Crystal	Symmetry	Method	Incompressibility [GPa]
Cr₅As₄	I4/m, #87	r²SCAN	61